Simulation summary

With PET-OMAD-S (machine-learned potential), we obtain for Pb2Si3Ge5 in Imm2 a polycrystalline transverse sound velocity of 2.268 km/s and a Debye temperature from elastic constants of 258.1 K.
Calculations on SrSbAsO6 in P-31c with SevenNet-l3i5 (machine-learned potential) yield a polycrystalline transverse sound velocity of 3.110 km/s and a Debye temperature from elastic constants of 428.1 K.
With r2SCAN, we obtain for PbZn2CdSe2Te2 in Cm a polycrystalline transverse sound velocity of 1.357 km/s and a Debye temperature from elastic constants of 147.2 K.
Calculations on CaNb2Se6 in C2/m with PBEsol yield a polycrystalline transverse sound velocity of 1.535 km/s and a Debye temperature from elastic constants of 171.2 K.
Calculations on NaLiCdSnS3Se in P1 with PBEsol yield a polycrystalline transverse sound velocity of 1.703 km/s and a Debye temperature from elastic constants of 195.1 K.
With r2SCAN+D3(BJ), we obtain for Y2AsPSe8 in C2 a polycrystalline transverse sound velocity of 1.704 km/s and a Debye temperature from elastic constants of 191.1 K.